Simulation summary

Task: estimate the r²SCAN+rVV10 result for melt-quenched amorphous arsenic-tellurium-selenium (5 at.% As, 9 at.% Te and 86 at.% Se) (remark: a learned potential made the glass; this method failed its lab check; its conductivities tend to be low).
Answer: κ at 300 K in the Allen-Feldman model 0.135 W/m·K and thermal diffusivity at 300 K 0.107 mm²/s

Task: estimate the HSE06 + spin-orbit coupling result for Al0.375Ga0.625P/In0.1875Ga0.8125P on Al0.375Ga0.625P(001).
Answer: conduction-band offset (second layer minus the first layer) 0.169 eV, valence-band offset (first layer minus the second layer) -0.310 eV, calculated band gap of the first layer 2.235 eV and calculated band gap of the second layer 2.095 eV

Q: What does r²SCAN+rVV10 shifted to the HSE06 gap give for ErYNCl3 [C2/m]?
A: The long-wavelength index of refraction is 1.99, the electronic dielectric constant is 3.95, the optical constant n at 589 nm is 2.04, the long-wavelength refractive-index anisotropy is 0.057, the birefringence (λ = 589 nm) is 0.065 and the V_d is 28.

Task: estimate the PBEsol+DMFT at 600 K with a fixed double counting result for Ge2 Mn2 Y1 [I4/mmm, #139].
Answer: magnetic-ion contribution to the states at the poorer edge of the DMFT gap (0 if there is no gap or a wide band sets it) 0.00 % and DMFT average long-lived local moment per Mn atom 3.02 μB

Task: estimate the r²SCAN result for CaBe2(PO4)2 [P21/c].
Answer: modulus of rigidity 55.0 GPa, elastic modulus (E) 138 GPa, Poisson ratio (ν) 0.25, ρ 2.90 g/cm³, inverse volume compressibility 91.5 GPa and universal elastic anisotropy index 0.44
Experimentally, it has a density of 2.88 g/cm³ (hurlbutite, X-ray cell).

Q: What does r²SCAN+U shifted to the HSE06 gap give for Co1 Ir1 La1 O6 Ra1 [P1, #1]?
A: The calculated E_onset − E_g is 0.02 eV, the direct absorption onset at α = 10 μm⁻¹ is 1.42 eV, the α_dir(589 nm) is 11 per μm and the ideal solar conversion efficiency of a 0.5 micron thick PV cell without phonon-assisted absorption is 32.1 %.

Q: What does strained cells' stresses (r²SCAN+rVV10) give for Hf1 Se2 [P-3m1, #164] (temperature: 600, bands: hse06, carriers: holes, doping: 19)?
A: The longitudinal elastic modulus (AMSET input) is 68 GPa.

Q: What does r²SCAN give for Ni3 Sc2 Si1 [P6_3/mmc, #194]?
A: The number of 3d electrons per scandium atom in filled states is 1.9, the DOS-weighted average of E − E_F over occupied Sc 3d states is -2.35 eV, the number of 3d electrons per nickel atom in filled states is 8.8, the DOS-weighted average of E − E_F over occupied Ni 3d states is -2.29 eV, the number of 3p electrons per silicon atom in filled states is 3.4 and the DOS-weighted average of E − E_F over occupied Si 3p states is -3.83 eV.

Q: What does r²SCAN give for Sr3Ti2O5F4 [I4/mmm] (remark: has imaginary modes; without LO-TO splitting)?
A: The highest phonon wavenumber at q = 0 (without LO–TO splitting) is 770 cm^-1.

Q: What does r²SCAN give for Ge1 N3 Ti4 [R-3m, #166]?
A: The area-weighted mean surface energy from the Wulff construction is 1.29 J/m², the percentage of total facet area from the dominant form in the equilibrium morphology is 98 %, the degree of flatness of the equilibrium particle shape is 1, the elongation of the Wulff polyhedron is 1.14, the ECS sphericity is 0.81 and the formation energy of a 5 nm nanoparticle is -1.454 eV per atom.

Task: estimate the r²SCAN result for RbK2InCl4 [P2/m] (+1.5% biaxial strain in the (001) plane).
Answer: calculated minimum direct band gap 3.877 eV

Q: What does r²SCAN give for C5 Ti6 [C2/m, #12]?
A: The enthalpy of formation is -0.98 eV per atom.

Q: What does r²SCAN with HSE06 band edges give for InAlAs2(001) covered by CaAu5 (remark: this method failed its lab check)?
A: The φ_Bn is 0.54 eV and the φ_Bp is 0.82 eV.

Q: What does r²SCAN give for MnPF [P-1]?
A: The mean on-site interatomic force constant (IFC) for Mn is 124 N/m, the mean on-site interatomic force constant (IFC) for P is 145 N/m and the mean on-site interatomic force constant (IFC) for F is 81 N/m.

Q: What does HSE06 give for Mn2 O3 Pr2 Se2 [I4/mmm, #139] (remark: 4f levels left out)?
A: The calculated min. direct gap is 3.12 eV.

Task: estimate the r²SCAN result for AgHgAsS3 [Cc] (remark: signs depend on the cell's orientation).
Answer: lattice contribution to the linear electro-optic coefficient r13 -13.1 pm/V, lattice contribution to the linear electro-optic coefficient r11 -5.52 pm/V, lattice contribution to the linear electro-optic coefficient r51 -5.53 pm/V, lattice contribution to the linear electro-optic coefficient r21 2.81 pm/V, lattice contribution to the linear electro-optic coefficient r53 -4.37 pm/V and lattice contribution to the linear electro-optic coefficient r62 2.03 pm/V

Task: estimate the r²SCAN with HSE06 band edges result for N on O's site in BaPdTeO6 [P312].
Answer: N_unpaired (q = 0) 1 and N_unpaired (q = -1) 0.00

Q: What does HSE06 give for Cu2MgSiSe2S2 [C2]?
A: The calculated min. direct gap is 2.50 eV.

Task: estimate the r²SCAN+rVV10 result for C24H28F10N2O6 [P-1, #2].
Answer: convex hull distance ΔE_hull 365 meV atom⁻¹, cohesive energy 4.58 eV per atom and ρ 1.64 g/cm³

Q: What does r²SCAN give for Rb3B6O10Cl [R3m]?
A: The electron effective mass for density of states calculations is 0.50 m0, the effective density of states in the conduction band at 300 K is 9e+18 cm⁻³, the energy separation to the next conduction band is 1.21 eV, the m_h is 11 m0, the density of states effective mass of holes is 19 m0 and the N_V (300 K) is 2.1e+21 cm⁻³.

Task: estimate the r²SCAN+rVV10 result for Cu1 Fr1 O1 [Cmcm, #63].
Answer: average Bader volume per Fr atom 42.5 Å³, average Bader volume per Cu atom 20.3 Å³ and average Bader volume per O atom 15.6 Å³

Task: estimate the WC result for B2 Mn2 Si1 [Cmmm, #65].
Answer: D(E) averaged from about 0.2 eV below to about 0.2 eV above E_F 0.470 states/eV per atom

Q: What does r²SCAN give for Al1 In3 Y3 [C2/m, #12]?
A: The density of states at the Fermi level is 0.53 per eV per atom.

Task: estimate the M06-SX result for epsilon-FeSi [P213] (+3% uniaxial strain along [110], other dimensions held).
Answer: calculated bandgap 2.03 eV
Measurements on unstrained FeSi (B20, P213) find a band gap of 0.05 eV (at low temperature, approximate).

Task: estimate the PBEsol result for Zr5RuSb2 [Pbcn].
Answer: enthalpy of formation -0.64 eV per atom

Task: estimate the r²SCAN result for Ca4 Cu1 In12 [Im-3m, #229].
Answer: L* (CIELAB colour) 92, color coordinate a* -1, yellowness (b*) 4 and metric chroma C*_ab 4

Task: estimate the r²SCAN+rVV10 with HSE06 band edges result for the point defect W_Mo in 3R-MoTe2 (in the growth environment that most promotes this defect) (remark: further charges may be stable).
Answer: E_f(q = 0, E_F = E_VBM) 0.10 eV

Task: estimate the r²SCAN + spin-orbit coupling result for Fe1 Ir1 Zr2 [P4/mmm, #123].
Answer: spin magnetization 0.16 T

Q: What does r²SCAN with HSE06 band edges give for Ca1 F2 Na2 O7 Si2 Zr1 [P2_1/c, #14]?
A: The Fermi-level limit for hole doping measured upward from the top of the valence band is 2.48 eV.

Q: What does r²SCAN+rVV10 give for Fm-3m Co2FeSi(110) on Fd-3m CoAl2O4(110)?
A: The shortest nearest-neighbor distance across the interface is 1.86 Å and the dipole-induced potential shift at the interface is -0.09 eV.

Task: estimate the r²SCAN+U+rVV10 shifted to the HSE06 gap result for RbMgVCl6 [C2].
Answer: direct absorption onset at α = 1 μm⁻¹ 3.09 eV, calculated E_onset − E_g 0.08 eV, direct absorption onset at α = 10 μm⁻¹ 4.61 eV, α_dir(589 nm) 0.00 per μm and ideal solar conversion efficiency of a 0.5 micron thick PV cell without phonon-assisted absorption 1.3 %

Task: estimate the r²SCAN result for NiAuIn4 [P4/mmm].
Answer: spectral position of the reflectivity minimum 670 nm and dip reflectivity R_dip 52 %